{"formula": "Cr3MnMg2S8", "sg": "R-3m, #166", "case": "for T = 600 K", "xc": "DFT (r2SCAN)", "percentage ratio of third-order to harmonic forces under classical thermal sampling": 24, "percentage of the inverse lifetime of heat-carrying phonons due to four-phonon collisions": 10, "Wigner coherence term as a percentage of total κL": 9}
{"formula": "Al3Ru2Nb", "sg": "P4/mmm, #123", "xc": "DFT-LDA", "volume per atom [A^3/atom]": 14.0}
{"formula": "TmCrTeO6", "sg": "P-31c", "xc": "r2SCAN+U", "number of 5p electrons per tellurium atom in filled states": 1.2, "occupied Te 5p band center relative to the valence band maximum [eV]": -6.20, "number of 2p electrons per oxygen atom in filled states": 5.0, "occupied O 2p band center relative to the valence band maximum [eV]": -3.28}
{"formula": "SnLa12Si6", "sg": "Im-3, #204", "xc": "DFT (r2SCAN)", "Re(ε) at 633 nm": -0.93, "imaginary part of the dielectric function at 633 nm": 21}
{"formula": "ZnGa2Te2Se2", "sg": "P1", "xc": "r2SCAN+rVV10", "rms displacement of Zn along the a axis at 298 K [angstrom]": 0.117, "RMS atomic displacement (Zn, b axis, 298 K) [angstrom]": 0.116, "rms vibrational amplitude of zinc in the c direction at 298 K [angstrom]": 0.117, "rms displacement of Ga along the a axis at 298 K [angstrom]": 0.109, "RMS atomic displacement (Ga, b axis, 298 K) [angstrom]": 0.109, "rms vibrational amplitude of gallium in the c direction at 298 K [angstrom]": 0.104}
{"formula": "inverse spinel SnZn2O4", "sg": "Imma, #74", "case": "vacant zinc site (Va_{Zn}), crystallographic site 4c, frac. coords. [0.25, 0.25, 0.25]", "xc": "r2SCAN with HSE06 band edges", "remark": "further charges may be stable", "charge-state transition level (-1/-2) referenced to the VBM [eV]": 1.21, "charge-state transition level (-1/-2) under the CBM [eV]": 1.61}
{"formula": "SrYAu2Ga2", "sg": "P-3m1", "xc": "DFT (r2SCAN)", "absorption cross section per particle volume (C_abs/V) for a small sphere immersed in water, 400 to 700 nm [μm²/μm³]": 23, "absorption cross section per particle volume (C_abs/V) for a small sphere immersed in water, 700 to 1350 nm [μm²/μm³]": 5.3}
{"formula": "Ba2P6O17", "sg": "P21/c, #14", "xc": "DFT (r2SCAN)", "electron effective mass m* [m_e]": 0.59}
{"formula": "Hf4Ca3SrO12", "sg": "Pm, #6", "xc": "an optimally tuned hybrid (PBE-based, with a spin-orbit correction)", "offset of the lowest direct gap above the band gap, calculated with the optimally tuned hybrid [eV]": 0.00}
{"formula": "PuMgNa2Te4", "sg": "P2/m, #10", "xc": "r2SCAN+rVV10", "distance to the convex hull [meV per atom]": 43, "cohesive energy (E_coh) [eV per atom]": 3.34, "density [g/cm^3]": 5.66, "DFT+SOC formation energy [eV per atom]": -1.119}
{"formula": "GaIn5Pd2Ir4", "sg": "I4/mmm, #139", "xc": "DFT (r2SCAN)", "formation energy [eV per atom]": -0.32}
{"formula": "C3H14F5N", "sg": "P-1", "xc": "r2SCAN+rVV10", "effective mass of electrons at an angle of 20° to [11−1] [m_e]": 0.72, "effective mass of electrons at an angle of 16° to [1−10] [m_e]": 0.80, "effective mass of electrons at an angle of 12° to [011] [m_e]": 0.91}
{"formula": "orthorhombic PbSrO3", "sg": "Pnma, #62", "xc": "DFT (r2SCAN)", "energy separation between the two highest valence bands [eV]": 0.00}
{"formula": "Tl2SeS", "sg": "Fmmm, #69", "xc": "G0W0 with spin-orbit coupling", "theoretical energy gap [eV]": 0.91}
{"formula": "Sn3Sc gate on SiO2", "xc": "DFT (r2SCAN)", "remark": "a learned potential made the glass", "metal gate effective work function [eV]": 3.939, "metal work function after separation from the dielectric [eV]": 3.965, "unrelaxed work of separation [J/m²]": 0.308}
{"formula": "ZnCdK2Cl6", "sg": "R-3, #148", "xc": "r2SCAN+rVV10", "main component Vzz of the EFG tensor at Zn [×10²¹ V/m²]": 0.37, "zinc electric field gradient (EFG) asymmetry parameter": 0.00, "Zn quadrupolar coupling constant CQ (absolute value) [MHz]": 1.09, "highest NQR transition frequency for Zn [MHz]": 0.326, "main component Vzz of the EFG tensor at Cl [×10²¹ V/m²]": 12.1, "chlorine electric field gradient (EFG) asymmetry parameter": 0.03}
{"formula": "C10H20I2N2O2Si2", "sg": "P21/c, #14", "xc": "hybrid DFT (HSE06)", "theoretical energy gap [eV]": 4.40}
{"formula": "half-Heusler IrTiAs", "xc": "DFT (r2SCAN)", "electron effective mass m* [m_e]": 0.45}
{"formula": "AlFe14Mo", "sg": "Cmmm, #65", "xc": "r2SCAN + spin-orbit coupling", "spin magnetization [T]": 2.09}
{"formula": "phoenicochroite (CrPb2O5)", "xc": "DFT (r2SCAN)", "rms displacement of Pb along the a axis at 298 K [angstrom]": 0.116, "RMS atomic displacement (Pb, b axis, 298 K) [angstrom]": 0.143, "rms vibrational amplitude of lead in the c direction at 298 K [angstrom]": 0.123, "rms displacement of Cr along the a axis at 298 K [angstrom]": 0.099, "RMS atomic displacement (Cr, b axis, 298 K) [angstrom]": 0.128, "rms vibrational amplitude of chromium in the c direction at 298 K [angstrom]": 0.117}
{"formula": "Pd4MgSc2Y", "sg": "R-3m, #166", "xc": "DFT (r2SCAN)", "Re(ε) at 633 nm": -5.2, "imaginary part of the dielectric function at 633 nm": 6.3}
{"formula": "SnFe6Ge", "sg": "P4/mmm, #123", "xc": "HISS", "volume per atom [A^3/atom]": 13.8}
{"formula": "interface of Ga0.1875In0.8125P with Al0.0625In0.9375P on a (001) InP substrate", "xc": "HSE06 + spin-orbit coupling", "Ec(In0.9375Al0.0625P) - Ec(In0.8125Ga0.1875P) [eV]": 0.026, "Ev(In0.8125Ga0.1875P) - Ev(In0.9375Al0.0625P) [eV]": 0.089, "theoretical bandgap of Ga0.1875In0.8125P [eV]": 1.368, "theoretical bandgap of Al0.0625In0.9375P [eV]": 1.483}
{"formula": "GaTi2C", "sg": "R3m, #160", "xc": "SevenNet-0 (machine-learned potential)", "volume per atom [A^3/atom]": 13.8}